Calculations on tetragonal TbLaLi<sub>2</sub>O<sub>2</sub>Se<sub>2</sub> (P4mm) with DFT (r2SCAN) yield an electron density of states mass of 1.7 m_e, an effective density of conduction states at 300 K of 5.8e+19 per cm³, a distance to the next conduction band of 0.44 eV, a hole mass of 0.79 m_e, a hole density of states mass of 3.0 m_e and an effective density of valence states at 300 K of 1.3e+20 per cm³.